Within r2SCAN+U, AlF6V (space group R-3, no. 148) is found to have a bulk elastic modulus of 37 GPa.